When PbTlCdSb (space group P4/nmm) is calculated with r2SCAN, the unit cell volume (8 atoms) is 242.9 Å³.